CaCu2In [P4/mmm] / DFT-r2SCAN / bulk resistivity × MFP, basal plane 12.50 10⁻¹⁶ Ω m² / bulk resistivity × MFP, c direction 6.211 10⁻¹⁶ Ω m²
Ca4AsTe2Cl [I4/mmm] / DFT-PBEsol / electron band mass 0.34 m₀
NaGdS2O8 [P2_1/m] / DFT-r2SCAN / bulk modulus B 44 GPa
Y2CaF8 [Fmm2] / DFT-r2SCAN / density-of-states mass of conduction electrons 0.64 m₀ / CB effective density of states at 300 K 1.3e+19 cm^-3 / energy offset of the second conduction band from the first 0.53 eV / valence-band hole effective mass 24 m₀ / DOS effective mass m*_DOS (holes) 22 m₀ / N_V (300 K) 2.5e+21 cm^-3